Simulation summary

Crystal & Space group & measured & Theory & Remark & Result \\
\hline
RhYP & I4₁md, no. 109 & - & r²SCAN & - & single-crystal elastic constant C11 186 GPa; single-crystal elastic constant C12 98.5 GPa; single-crystal elastic constant C13 125 GPa; single-crystal elastic constant C33 230 GPa; single-crystal elastic constant C44 45.4 GPa; single-crystal elastic constant C66 55.8 GPa \\
CuSr₃Sb₂O₉ & C2/m, no. 12 & - & r²SCAN & elastically unstable & single-crystal elastic constant C44 1.8 GPa; single-crystal elastic constant C55 71.8 GPa; single-crystal elastic constant C66 30.5 GPa; single-crystal elastic constant C15 18.8 GPa; single-crystal elastic constant C25 3.2 GPa; single-crystal elastic constant C35 13.6 GPa \\
ZnAgMgSr & R3m, no. 160 & - & r²SCAN & - & single-crystal elastic constant C11 80.8 GPa; single-crystal elastic constant C12 34.0 GPa; single-crystal elastic constant C13 18.0 GPa; single-crystal elastic constant C33 44.5 GPa; single-crystal elastic constant C44 11.0 GPa; single-crystal elastic constant C14 1.0 GPa \\
HfZrPt & Pnma & - & r²SCAN & - & single-crystal elastic constant C11 145 GPa; single-crystal elastic constant C12 116 GPa; single-crystal elastic constant C13 132 GPa; single-crystal elastic constant C22 196 GPa; single-crystal elastic constant C23 131 GPa; single-crystal elastic constant C33 229 GPa \\
Fe₇Sb₁₀O₁₈Br₈ & P1̄, no. 2 & - & r²SCAN+U+rVV10 & - & single-crystal elastic constant C24 2.6 GPa; single-crystal elastic constant C25 -5.5 GPa; single-crystal elastic constant C26 15.7 GPa; single-crystal elastic constant C34 5.8 GPa; single-crystal elastic constant C35 -15.3 GPa; single-crystal elastic constant C36 5.5 GPa \\
CdHg₂Ti & P4/mmm, no. 123 & - & r²SCAN & - & single-crystal elastic constant C11 109 GPa; single-crystal elastic constant C12 57.4 GPa; single-crystal elastic constant C13 67.8 GPa; single-crystal elastic constant C33 99.6 GPa; single-crystal elastic constant C44 41.5 GPa; single-crystal elastic constant C66 34.6 GPa \\
Sr2V3O9 & P21/c & - & r²SCAN+U & - & single-crystal elastic constant C11 157 GPa; single-crystal elastic constant C12 58.5 GPa; single-crystal elastic constant C13 54.9 GPa; single-crystal elastic constant C22 190 GPa; single-crystal elastic constant C23 58.7 GPa; single-crystal elastic constant C33 149 GPa \\
Sn₃Pd₂RhYLa₂ & Amm2, no. 38 & - & r²SCAN & - & single-crystal elastic constant C11 144 GPa; single-crystal elastic constant C12 76.7 GPa; single-crystal elastic constant C13 78.2 GPa; single-crystal elastic constant C22 150 GPa; single-crystal elastic constant C23 57.8 GPa; single-crystal elastic constant C33 148 GPa \\
Ca3NiPd & P21/m & - & r²SCAN & - & single-crystal elastic constant C46 0.3 GPa \\
CrNa₂F₄ & P2₁/c, no. 14 & - & r²SCAN+U & - & single-crystal elastic constant C46 7.1 GPa \\
Cu3ZnFe4O12 & Im-3 & - & r²SCAN+U & - & single-crystal elastic constant C11 302 GPa; single-crystal elastic constant C12 154 GPa; single-crystal elastic constant C44 75.7 GPa \\
Sc3HfSi8 & Pmm2 & - & r²SCAN & - & single-crystal elastic constant C11 256 GPa; single-crystal elastic constant C12 78.9 GPa; single-crystal elastic constant C13 42.6 GPa; single-crystal elastic constant C22 200 GPa; single-crystal elastic constant C23 71.3 GPa; single-crystal elastic constant C33 123 GPa \\
C₆H₂₀BGaO & P1̄, no. 2 & - & r²SCAN+rVV10 & - & single-crystal elastic constant C45 0.5 GPa; single-crystal elastic constant C46 0.1 GPa; single-crystal elastic constant C56 0.2 GPa \\
Sr2Pt3AgAl4 & P-4m2 & - & r²SCAN & - & single-crystal elastic constant C11 132 GPa; single-crystal elastic constant C12 64.9 GPa; single-crystal elastic constant C13 89.0 GPa; single-crystal elastic constant C33 123 GPa; single-crystal elastic constant C44 34.6 GPa; single-crystal elastic constant C66 16.7 GPa \\
ScMg2Hf & P4mm & - & r²SCAN & - & single-crystal elastic constant C11 130 GPa; single-crystal elastic constant C12 10.2 GPa; single-crystal elastic constant C13 41.1 GPa; single-crystal elastic constant C33 82.2 GPa; single-crystal elastic constant C44 67.6 GPa; single-crystal elastic constant C66 24.8 GPa \\
La2Pd5Pt5 & Pmmm & - & r²SCAN & - & single-crystal elastic constant C44 59.8 GPa; single-crystal elastic constant C55 54.5 GPa; single-crystal elastic constant C66 63.3 GPa \\
AuSb₅ & C2/m, no. 12 & - & r²SCAN+rVV10 & - & single-crystal elastic constant C11 101 GPa; single-crystal elastic constant C12 70.1 GPa; single-crystal elastic constant C13 22.2 GPa; single-crystal elastic constant C22 103 GPa; single-crystal elastic constant C23 24.1 GPa; single-crystal elastic constant C33 163 GPa \\
RhRuY₄ & C2/c, no. 15 & - & r²SCAN & - & single-crystal elastic constant C11 96.4 GPa; single-crystal elastic constant C12 39.4 GPa; single-crystal elastic constant C13 46.1 GPa; single-crystal elastic constant C22 106 GPa; single-crystal elastic constant C23 38.6 GPa; single-crystal elastic constant C33 114 GPa \\
Al₂Au₂Sm & P4/nmm, no. 129 & - & r²SCAN & - & single-crystal elastic constant C11 171 GPa; single-crystal elastic constant C12 64.7 GPa; single-crystal elastic constant C13 92.8 GPa; single-crystal elastic constant C33 160 GPa; single-crystal elastic constant C44 48.7 GPa; single-crystal elastic constant C66 34.0 GPa \\
CaY2Co & C2/m & - & r²SCAN & - & single-crystal elastic constant C44 16.2 GPa; single-crystal elastic constant C55 18.0 GPa; single-crystal elastic constant C66 17.7 GPa; single-crystal elastic constant C15 7.4 GPa; single-crystal elastic constant C25 0.7 GPa; single-crystal elastic constant C35 1.2 GPa \\
Ir₃Rh₃La₂B₄ & P2/m, no. 10 & - & r²SCAN & - & single-crystal elastic constant C44 112 GPa; single-crystal elastic constant C55 150 GPa; single-crystal elastic constant C66 107 GPa; single-crystal elastic constant C15 2.4 GPa; single-crystal elastic constant C25 1.8 GPa; single-crystal elastic constant C35 4.1 GPa \\
AlN & - & C11 = 410 GPa (wurtzite, 300 K), C12 = 140 GPa (hexagonal, single crystal, extracted by fitting measured SAW data, surface acoustic wave velocities), C13 = 100 GPa, C33 = 389 GPa (wurtzite, 298 K), C44 = 125 GPa (wurtzite, 298 K) & r²SCAN & - & single-crystal elastic constant C11 409 GPa; single-crystal elastic constant C12 138 GPa; single-crystal elastic constant C13 105 GPa; single-crystal elastic constant C33 385 GPa; single-crystal elastic constant C44 123 GPa \\
SnKF₃ & P1̄, no. 2 & - & r²SCAN & - & single-crystal elastic constant C24 0.7 GPa; single-crystal elastic constant C25 1.5 GPa; single-crystal elastic constant C26 -1.3 GPa; single-crystal elastic constant C34 -1.3 GPa; single-crystal elastic constant C35 0.8 GPa; single-crystal elastic constant C36 0.8 GPa \\
Cr₂MnBiO₈ & Cmmm, no. 65 & - & r²SCAN+U & - & single-crystal elastic constant C11 459 GPa; single-crystal elastic constant C12 15.5 GPa; single-crystal elastic constant C13 134 GPa; single-crystal elastic constant C22 425 GPa; single-crystal elastic constant C23 149 GPa; single-crystal elastic constant C33 426 GPa \\
AuCuSeS₃ & P2₁/m, no. 11 & - & r²SCAN & - & single-crystal elastic constant C44 28.9 GPa; single-crystal elastic constant C55 27.4 GPa; single-crystal elastic constant C66 24.3 GPa; single-crystal elastic constant C15 1.7 GPa; single-crystal elastic constant C25 6.9 GPa; single-crystal elastic constant C35 16.1 GPa \\
VCdF₆ & P1̄, no. 2 & - & r²SCAN+U & - & single-crystal elastic constant C45 -3.4 GPa; single-crystal elastic constant C46 -4.1 GPa; single-crystal elastic constant C56 -11.2 GPa \\
BaMg3Rh & Pm-3m & - & r²SCAN & - & single-crystal elastic constant C11 88.9 GPa; single-crystal elastic constant C12 20.5 GPa; single-crystal elastic constant C44 12.4 GPa \\
Cu₂B₂Se₃S & C2, no. 5 & - & r²SCAN & - & single-crystal elastic constant C11 177 GPa; single-crystal elastic constant C12 78.2 GPa; single-crystal elastic constant C13 54.4 GPa; single-crystal elastic constant C22 161 GPa; single-crystal elastic constant C23 75.7 GPa; single-crystal elastic constant C33 174 GPa \\
CrInF₆ & R3̄, no. 148 & - & r²SCAN+U & - & single-crystal elastic constant C15 -7.0 GPa \\
EuLiAs & Pnma, no. 62 & - & r²SCAN & - & single-crystal elastic constant C11 83.8 GPa; single-crystal elastic constant C12 22.7 GPa; single-crystal elastic constant C13 25.0 GPa; single-crystal elastic constant C22 100 GPa; single-crystal elastic constant C23 35.7 GPa; single-crystal elastic constant C33 52.3 GPa \\
TiZr₂Mg₃N₆ & C2/m, no. 12 & - & r²SCAN & - & single-crystal elastic constant C46 37.7 GPa \\
La5AsS5 & C2/m & - & r²SCAN+rVV10 & - & single-crystal elastic constant C44 20.1 GPa; single-crystal elastic constant C55 47.2 GPa; single-crystal elastic constant C66 22.2 GPa; single-crystal elastic constant C15 -15.7 GPa; single-crystal elastic constant C25 1.7 GPa; single-crystal elastic constant C35 20.9 GPa \\